First-principles data

Crystal & Symmetry & Case & Theory & Remark & Result \\
\hline
BaIn2O4 & P21/m & barium-on-indium antisite defect, reduced coordinates (0.35, 0.25, 0.87), position 2e & r2SCAN with HSE06 band edges & - & number of unpaired electrons per defect of charge +2 1; number of unpaired electrons per defect of charge 0 1; number of unpaired electrons per defect of charge -1 0.00 \\
C6H4Cl3CsN2O3 & P21/m & (001) facet, outermost layer Cl (out of HCl), subsurface Cl, C, C, H (out of HCl) and N, from the bulk band edges & HSE06 & - & surface electron affinity χ 2.05 eV \\
SrLaCu2As2 & P-3m1 & - & PET-OMat-S (machine-learned potential) & without LO-TO splitting & highest phonon wavenumber at q = 0 (without LO–TO splitting) 216 cm-1 \\
MnRhPdGa & F-43m & - & OFR2 & - & net magnetization 1.11 μ_B/atom \\
Sr3Ni2Ge3 & Cmcm & - & r2SCAN & - & partial DOS of Sr 4d states at EF per eV and Sr atom 0.57; partial DOS of Ni 3d states at EF per eV and Ni atom 0.70; partial DOS of Ge 4s states at EF per eV and Ge atom 0.032; partial DOS of Ge 4p states at EF per eV and Ge atom 0.69 \\
SrCeZn4 & Imm2 & - & r2SCAN & - & bulk resistivity times mean free path along the axis where the product is largest 20.9 ×10⁻¹⁶ Ω m²; transport spin polarization Pt -17 % \\
Ag2ZrBr6 & R-3 & - & r2SCAN+rVV10 shifted to the HSE06 gap & - & lowest photon energy with direct absorption coefficient α_dir ≥ 1 μm⁻¹ 3.03 eV; calculated absorption edge offset above Eg 0.09 eV; lowest photon energy with direct absorption coefficient α_dir ≥ 10 μm⁻¹ 3.09 eV; linear absorption coefficient (direct transitions, 589 nm) 0.00 per μm; ideal solar cell efficiency for a 0.5 μm thick absorber with direct absorption only 4.1 % \\
Ca3IrIn3Ge2 & P-62m & - & r2SCAN & - & electric field gradient Vzz at Ca 0.75 ×10²¹ V/m²; asymmetry parameter η of the Ca EFG tensor 0.18; Ca quadrupolar coupling magnitude 0.735 MHz; highest zero-field quadrupole resonance frequency of the Ca nuclei 0.157 MHz; electric field gradient Vzz at In -9.95 ×10²¹ V/m²; asymmetry parameter η of the In EFG tensor 0.49 \\